Computed values

| Compound | Symmetry | Theory | Remark | Result |
|---|---|---|---|---|
| BaCu3Mn4O12 | Im-3, #204 | r2SCAN+U | - | energy above the convex hull 94 meV atom⁻¹; density of states at the Fermi level 0.12 per eV per atom; bare Sommerfeld coefficient 5.6 mJ/(mol K²); density 6.14 g/cc |
| CaLaCo4 | R3m | r²SCAN | - | energy above the convex hull 172 meV atom⁻¹; crystal binding energy relative to isolated atoms 4.01 eV atom⁻¹; density of states at the Fermi level 0.32 per eV per atom; bare Sommerfeld coefficient 4.50 mJ/(mol K²); density 6.95 g/cc |
| NiIrZn | I4mm, #107 | r²SCAN | - | energy above the convex hull 90 meV atom⁻¹; crystal binding energy relative to isolated atoms 4.50 eV atom⁻¹; density of states at the Fermi level 0.69 per eV per atom; bare Sommerfeld coefficient 4.86 mJ/(mol K²); density 13.7 g/cc; formation energy with SOC -0.097 eV atom⁻¹ |
| CaCoSi2 | P2_1/m, #11 | r²SCAN | - | energy above the convex hull 17 meV atom⁻¹; crystal binding energy relative to isolated atoms 4.56 eV atom⁻¹; density of states at the Fermi level 0.31 per eV per atom; bare Sommerfeld coefficient 2.96 mJ/(mol K²); density 3.93 g/cc |
| CuTaNbS4 | P3m1, #156 | r2SCAN+rVV10 | - | energy above the convex hull 32 meV atom⁻¹; crystal binding energy relative to isolated atoms 5.60 eV atom⁻¹; density of states at the Fermi level 0.32 per eV per atom; bare Sommerfeld coefficient 5.32 mJ/(mol K²); density 6.25 g/cc; formation energy with SOC -1.091 eV atom⁻¹ |
| ScRh6P4 | P-6, #174 | r²SCAN | - | energy above the convex hull 46 meV atom⁻¹; crystal binding energy relative to isolated atoms 5.52 eV atom⁻¹; density of states at the Fermi level 0.39 per eV per atom; bare Sommerfeld coefficient 10.2 mJ/(mol K²); density 8.48 g/cc |
| Ca2Ni2Zn | C2/c, #15 | r²SCAN | - | energy above the convex hull 6 meV atom⁻¹; crystal binding energy relative to isolated atoms 3.18 eV atom⁻¹; density of states at the Fermi level 0.47 per eV per atom; bare Sommerfeld coefficient 5.50 mJ/(mol K²); density 4.59 g/cc |
| SmAuAs2 | Cmce, #64 | r²SCAN | 4f levels left out | energy above the convex hull 59 meV atom⁻¹; density of states at the Fermi level 0.15 per eV per atom; bare Sommerfeld coefficient 1.36 mJ/(mol K²); density 9.75 g/cc; formation energy with SOC -0.861 eV atom⁻¹ |
| La5Al4 | C2/m, #12 | r²SCAN | - | energy above the convex hull 39 meV atom⁻¹; crystal binding energy relative to isolated atoms 4.16 eV atom⁻¹; density of states at the Fermi level 0.65 per eV per atom; bare Sommerfeld coefficient 13.68 mJ/(mol K²); density 5.23 g/cc |
| Ti4TaC4 | I4/m, #87 | r²SCAN | - | energy above the convex hull 55 meV atom⁻¹; crystal binding energy relative to isolated atoms 7.25 eV atom⁻¹; density of states at the Fermi level 0.43 per eV per atom; bare Sommerfeld coefficient 9.00 mJ/(mol K²); density 6.78 g/cc; formation energy with SOC -0.895 eV atom⁻¹ |
| ZrIn6 | Fm-3m | r²SCAN | - | energy above the convex hull 52 meV atom⁻¹; crystal binding energy relative to isolated atoms 3.04 eV atom⁻¹; density of states at the Fermi level 0.49 per eV per atom; bare Sommerfeld coefficient 8.12 mJ/(mol K²); density 7.40 g/cc |
| HfCrSi2 | Pbam, #55 | r²SCAN | - | energy above the convex hull 20 meV atom⁻¹; crystal binding energy relative to isolated atoms 5.33 eV atom⁻¹; density of states at the Fermi level 0.41 per eV per atom; bare Sommerfeld coefficient 3.92 mJ/(mol K²); density 8.21 g/cc; formation energy with SOC -0.537 eV atom⁻¹ |
| Mg2Pd3As2 | C2/m, #12 | r²SCAN | - | energy above the convex hull 55 meV atom⁻¹; crystal binding energy relative to isolated atoms 3.62 eV atom⁻¹; density of states at the Fermi level 0.35 per eV per atom; bare Sommerfeld coefficient 5.81 mJ/(mol K²); density 7.25 g/cc |
| La2NiAu3Ga4 | P-4m2, #115 | r²SCAN | - | energy above the convex hull 39 meV atom⁻¹; crystal binding energy relative to isolated atoms 4.11 eV atom⁻¹; density of states at the Fermi level 0.55 per eV per atom; bare Sommerfeld coefficient 12.9 mJ/(mol K²); density 9.98 g/cc; formation energy with SOC -0.717 eV atom⁻¹ |
| Sc2Zn3Ga | Fmmm | r²SCAN | - | energy above the convex hull 15 meV atom⁻¹; crystal binding energy relative to isolated atoms 3.05 eV atom⁻¹; density of states at the Fermi level 0.51 per eV per atom; bare Sommerfeld coefficient 7.26 mJ/(mol K²); density 5.73 g/cc |
| Hf2Cu2Zn15 | R-3m | r²SCAN | - | energy above the convex hull 33 meV atom⁻¹; crystal binding energy relative to isolated atoms 2.37 eV atom⁻¹; density of states at the Fermi level 0.25 per eV per atom; bare Sommerfeld coefficient 11.0 mJ/(mol K²); density 8.96 g/cc; formation energy with SOC -0.129 eV atom⁻¹ |
| FeRh6Ir | Fm-3m, #225 | r²SCAN | - | energy above the convex hull 0.0 meV atom⁻¹; crystal binding energy relative to isolated atoms 5.64 eV atom⁻¹; density of states at the Fermi level 0.86 per eV per atom; bare Sommerfeld coefficient 16.24 mJ/(mol K²); density 13.15 g/cc; formation energy with SOC -0.090 eV atom⁻¹ |
| Sr2BiZrO6 | P2_1/c, #14 | r²SCAN | - | energy above the convex hull 55 meV atom⁻¹; crystal binding energy relative to isolated atoms 5.60 eV atom⁻¹; density of states at the Fermi level 0.28 per eV per atom; bare Sommerfeld coefficient 6.5 mJ/(mol K²); density 6.46 g/cc; formation energy with SOC -2.690 eV atom⁻¹ |
| La2Ir2Si | C2/c, #15 | r²SCAN | - | energy above the convex hull 56 meV atom⁻¹; crystal binding energy relative to isolated atoms 6.28 eV atom⁻¹; density of states at the Fermi level 0.59 per eV per atom; bare Sommerfeld coefficient 7.00 mJ/(mol K²); density 10.55 g/cc; formation energy with SOC -0.912 eV atom⁻¹ |
| Al6Am4PoO12 | I-43m, #217 | r²SCAN | - | energy above the convex hull 0.0 meV atom⁻¹; crystal binding energy relative to isolated atoms 5.95 eV atom⁻¹; density of states at the Fermi level 0.03 per eV per atom; bare Sommerfeld coefficient 1.4 mJ/(mol K²); density 6.17 g/cc; formation energy with SOC -2.997 eV atom⁻¹ |
| TaPt3 | P63/mmc | r²SCAN | - | energy above the convex hull 27 meV atom⁻¹; crystal binding energy relative to isolated atoms 6.99 eV atom⁻¹; density of states at the Fermi level 0.45 per eV per atom; bare Sommerfeld coefficient 4.24 mJ/(mol K²); density 20.39 g/cc; formation energy with SOC -0.725 eV atom⁻¹ |
| Mn6O11F | Amm2, #38 | r2SCAN+U | - | energy above the convex hull 30 meV atom⁻¹; density of states at the Fermi level 0.07 per eV per atom; bare Sommerfeld coefficient 2.9 mJ/(mol K²); density 5.09 g/cc |
| Zn3Ga4Al2 | P3m1, #156 | r²SCAN | - | energy above the convex hull 126 meV atom⁻¹; crystal binding energy relative to isolated atoms 2.42 eV atom⁻¹; density of states at the Fermi level 0.34 per eV per atom; bare Sommerfeld coefficient 7.29 mJ/(mol K²); density 5.90 g/cc |
| BaFeAl3 | Pm-3m, #221 | r²SCAN | - | energy above the convex hull 108 meV atom⁻¹; crystal binding energy relative to isolated atoms 3.66 eV atom⁻¹; density of states at the Fermi level 0.31 per eV per atom; bare Sommerfeld coefficient 3.70 mJ/(mol K²); density 4.31 g/cc |